Calculations on monoclinic Mn2O7PV [No. 8] with r2SCAN+U and HSE06 (remark: signs depend on the cell's orientation) yield a piezoelectric polarisation per unit strain, e31 of -0.60 C/m², a piezoelectric polarisation per unit strain, e32 of -0.17 C/m², a piezoelectric polarisation per unit strain, e33 of 0.09 C/m² and a piezoelectric polarisation per unit strain, e35 of 0.07 C/m².
With r2SCAN+U and HSE06, we obtain for tetragonal GaMgO4V [No. 91] (remark: signs depend on the cell's orientation) a piezoelectric polarisation per unit strain, e14 of 0.01 C/m².
Calculations on monoclinic Cs2Hg3I8·H2O [No. 8] with r2SCAN+rVV10 and r2SCAN (remark: signs depend on the cell's orientation) yield a piezoelectric polarisation per unit strain, e31 of 0.03 C/m², a piezoelectric polarisation per unit strain, e32 of -0.03 C/m², a piezoelectric polarisation per unit strain, e33 of 0.11 C/m² and a piezoelectric polarisation per unit strain, e35 of 0.02 C/m².
With r2SCAN+rVV10 and r2SCAN, we obtain for Ag3VS4 [P-43m] (remark: signs depend on the cell's orientation) a piezoelectric polarisation per unit strain, e14 of -0.06 C/m².
With r2SCAN+U and HSE06, we obtain for MnZrSnO6 [P42nm] (remark: signs depend on the cell's orientation) a piezoelectric polarisation per unit strain, e15 of -0.04 C/m², a piezoelectric polarisation per unit strain, e31 of 0.09 C/m² and a piezoelectric polarisation per unit strain, e33 of -0.10 C/m².
With r2SCAN and HSE06, we obtain for orthorhombic Gd7O12Y [No. 24] (remark: signs depend on the cell's orientation) a piezoelectric polarisation per unit strain, e14 of 0.00 C/m², a piezoelectric polarisation per unit strain, e25 of 0.00 C/m² and a piezoelectric polarisation per unit strain, e36 of 0.00 C/m².
With r2SCAN+rVV10 and r2SCAN, we obtain for tetragonal Ba2S3 [No. 109] (remark: signs depend on the cell's orientation) a piezoelectric polarisation per unit strain, e15 of -0.65 C/m², a piezoelectric polarisation per unit strain, e31 of -0.17 C/m² and a piezoelectric polarisation per unit strain, e33 of 0.13 C/m².